Crystal & Symmetry & Method & Remark & Result \\
\hline
AgLi & I4$_{1}$/amd & DFT-r2SCAN & - & conventional cell volume (Z = 4) 128.4 Å³ \\
CsRbO$_{6}$ & I4/mcm & r2SCAN+rVV10 & - & cell volume V 611.8 Å³; number of formula units Z 4; volume per atom 19.12 Å³ \\
HfTi$_{2}$Mo$_{9}$ & Immm & DFT-r2SCAN & - & unit cell volume 384.0 Å³; number of atoms in the cell 24 \\
PdNiAuZn & P4/nmm & PET-OMat-S (machine-learned potential) & - & unit cell volume 115.3 Å³; number of atoms in the cell 8 \\
triphylite (LiFePO$_{4}$) & - & MACE-MPA-0 (machine-learned potential) & not the ground state & cell volume V (Z = 4) 305.3 Å³; volume per atom 10.90 Å³ \\
Li$_{3}$(CN$_{2}$)(OCN) & R3m & DFT-HSE06 & - & volume of the unit cell (hexagonal axes) 318.1 Å³; number of atoms in the cell 27 \\
Ta$_{4}$Nb$_{3}$W & P4/mmm & DFT-PBEsol & - & volume of the unit cell (8 atoms) 138.4 Å³; volume per atom 17.30 Å³ \\
Lu2Si2O7 & C2/m & r2SCAN-L & - & unit cell volume 277.6 Å³; number of formula units Z 2 \\
Ti$_{4}$Ni$_{3}$Ru & P4/mmm & DFT-r2SCAN & - & volume of the conventional unit cell 109.4 Å³; number of atoms in the cell 8 \\
Co$_{2}$Ni$_{3}$Si$_{10}$ & I4/mmm & DFT-PBEsol & - & volume of the conventional unit cell 380.8 Å³; number of atoms in the cell 30 \\
Ba4SeTe3 & Pmmm & r2SCAN+D4 & - & unit cell volume 334.3 Å³; number of formula units Z 1; volume per atom 41.79 Å³ \\
Hf$_{3}$TiO$_{8}$ & P-43m & PET-OMAD-S (machine-learned potential) & - & volume of the conventional unit cell 126.4 Å³; number of formula units Z 1; volume per atom 10.53 Å³ \\